We ran r2SCAN on Y5P4S in Immm and found that its unit cell volume is 451.5 Å³ and its number of formula units Z is 2.

We ran r2SCAN on Th3Pt4 in R-3 and found that its volume of the unit cell (hexagonal axes, Z = 6) is 954.7 Å³.

We ran HSE06 on SnB2TiS6 in R-3 and found that its volume of the unit cell (hexagonal axes) is 607.5 Å³ and its number of atoms in the cell is 30.

We ran PBEsol on ordered Si0.25Ge0.75 in I-42d and found that its volume of the conventional unit cell is 352.3 Å³ and its number of atoms in the cell is 16.

We ran r2SCAN on AgS2 in Pa-3 and found that its volume of the unit cell is 238.0 Å³, its number of atoms in the cell is 12 and its volume per atom is 19.83 Å³.

We ran PBEsol on Zr3Cu4Ge4 in Immm and found that its unit cell volume is 338.6 Å³ and its number of formula units Z is 2.

We ran PBEsol on V5W3Sn in Imm2 and found that its unit cell volume (Z = 2) is 265.3 Å³.

When NaCaBO3 in P6_3/m is calculated with r2SCAN, the cell volume is 151.8 Å³ and the number of formula units Z is 2.

We ran r2SCAN+rVV10 on RbMoBr6 in R-3m and found that its volume of the conventional unit cell (hexagonal axes, Z = 3) is 759.4 Å³ and its volume per atom is 31.64 Å³.

We ran r2SCAN on CsMgCuSe2 in Cmme and found that its unit cell volume is 579.5 Å³, its number of formula units Z is 4 and its volume per atom is 28.98 Å³.

We ran r2SCAN+rVV10 on InGa2Br8 in C2/m and found that its conventional cell volume is 716.1 Å³, its number of formula units Z is 2 and its volume per atom is 32.55 Å³.

When BeAl2SiO6 in P2_1/c is calculated with r2SCAN, the cell volume V (40 atoms) is 340.8 Å³.

When Sr2LaFe2RuO9 in P-3m1 is calculated with PBEsol, the cell volume is 170.8 Å³ and the number of formula units Z is 1.

We ran PET-MAD-S 1.6 (machine-learned potential) on Li5HF4 in C2/m and found that its cell volume V is 159.3 Å³, its number of atoms in the cell is 20 and its volume per atom is 7.963 Å³.

We ran PBEsol on BaGa5 in P6/mmm and found that its unit cell volume is 130.2 Å³ and its number of atoms in the cell is 6.

We ran PET-OMAD-S (machine-learned potential) on TaZrCN in R3m and found that its conventional cell volume (hexagonal axes, 12 atoms) is 137.0 Å³.

When Au4Ag3 in I4/mmm is calculated with EAM (force field), the volume of the conventional unit cell is 236.9 Å³, the number of atoms in the cell is 14 and the volume per atom is 16.92 Å³.

When Sm2HfN3 in Fddd is calculated with r2SCAN, the unit cell volume (96 atoms) is 1371 Å³ and the volume per atom is 14.28 Å³.

When Pb3C in Cmme is calculated with PBEsol, the unit-cell volume is 401.1 Å³ and the number of formula units Z is 4.

When MnFe2Ga3 in P4/mmm is calculated with r2SCAN, the cell volume V (6 atoms) is 79.50 Å³.

We ran r2SCAN on RbAgMoO4 in P2_1/m and found that its unit cell volume (Z = 2) is 270.6 Å³.

When Bi2Ge3O9 in P6_3/m is calculated with r2SCANh, the unit cell volume is 418.6 Å³, the number of atoms in the cell is 28 and the volume per atom is 14.95 Å³.

We ran r2SCAN+rVV10 on TlAlBr4 in P2/c and found that its cell volume V is 796.3 Å³ and its number of atoms in the cell is 24.

We ran r2SCAN on MgHfB4 in P6/mmm and found that its cell volume V (6 atoms) is 58.92 Å³.

We ran r2SCAN on Ba2MgZnGe2 in P-4m2 and found that its cell volume V is 164.7 Å³ and its number of formula units Z is 1.

We ran PET-OMAD-S (machine-learned potential) on CsRb2Cl3 in P-3m1 and found that its cell volume (Z = 1) is 185.4 Å³.

We ran PBEsol on AuCu3-type YTl3 in Pm-3m and found that its conventional cell volume is 102.2 Å³ and its number of atoms in the cell is 4.

We ran PBEsol on Na2CdSnSSe3 in Cm and found that its cell volume is 466.9 Å³ and its number of atoms in the cell is 16.

We ran r2SCAN on MgZrN2 in R-3m and found that its volume of the unit cell (hexagonal axes, Z = 3) is 137.3 Å³.

We ran optB88-vdW on NbSn in P2_13 and found that its cell volume V is 165.8 Å³ and its number of atoms in the cell is 8.

When C27H26O5S in P1 is calculated with r2SCAN+rVV10, the unit-cell volume is 539.9 Å³, the number of formula units Z is 1 and the volume per atom is 9.150 Å³.

When rubidium hexaiodotellurate in Fm-3m is calculated with HSEsol, the volume of the unit cell (36 atoms) is 1534 Å³ and the volume per atom is 42.62 Å³.